First-principles data

At the r2SCAN level, Sr2PdPt [P4/mmm] shows a real part of the dielectric function at 633 nm of -6.5 and an ε_2 at 633 nm of 16. At the r2SCAN level, Ti2Ge3Si [C2221] shows a Drude plasma energy of 5.0 eV, a Fermi-surface rms of the electron group velocity of 0.66 ×10⁶ m/s, a logarithmic average phonon frequency ω_log of 22 meV, a ħω̄_2 of 26 meV, a λ⟨ω²⟩ of 200 meV² and a phonon energy at which the cumulative electron-phonon coupling λ(ω) reaches half its total of 24 meV. At the r2SCAN level, TaNi12Sn3 [P4/mmm] shows a Ni–Ni nearest-neighbor distance of 2.54 Å, a shortest Ta–Ni bond length of 2.54 Å and a shortest Ni–Sn bond length of 2.59 Å. According to r2SCAN, orthorhombic Y4RhPt3 [Pmm2] has a density of electronic states at ε_F of 0.70 per eV per atom.